Calculated properties

Formula & Symmetry & Functional & Result \\
\hline
Cs2TeCl4I2 & No. 139 & PBEsol & cell volume V 644.3 Å³; number of atoms in the cell 18 \\
CaMgAg2 & Fm-3m & r2SCAN & cell volume V 346.6 Å³; number of atoms in the cell 16 \\
YCd4 & No. 51 & PET-OMat-S (machine-learned potential) & cell volume V 239.1 Å³; number of atoms in the cell 10 \\
TlBiS2 & No. 187 & optB86b-vdW & cell volume V (Z = 2) 216.7 Å³; volume per atom 27.09 Å³ \\
CoSi & No. 62 & PBEsol & cell volume V 91.03 Å³; number of atoms in the cell 8; volume per atom 11.38 Å³ \\
ScCl5 & P2/m & r2SCAN+rVV10 & cell volume V (6 atoms) 164.7 Å³ \\
Cu5Pb & No. 155 & PBEsol & cell volume V (hexagonal axes, 18 atoms) 244.7 Å³ \\
CeNiGa & No. 189 & r2SCAN & cell volume V 161.5 Å³; number of atoms in the cell 9 \\
YScAl2O6 & No. 14 & SevenNet-l3i5 (machine-learned potential) & cell volume V 235.0 Å³; number of formula units Z 2; volume per atom 11.75 Å³ \\
Zr2Co2Cu & No. 71 & PBEsol & cell volume V (10 atoms) 149.0 Å³ \\
SbGaSeTe2 & No. 160 & r2SCAN+D3(BJ) & cell volume V (hexagonal axes) 421.6 Å³; number of formula units Z 3 \\
Co & No. 225 & PBEsol & cell volume V 42.02 Å³; number of atoms in the cell 4; volume per atom 10.51 Å³ \\